DFT results

Calculations on ZrCoNiGa (space group F-43m, no. 216) with DFT-r2SCAN yield an interband ε2 (3 eV) of 15 and an interband ε2 (5 eV) of 12.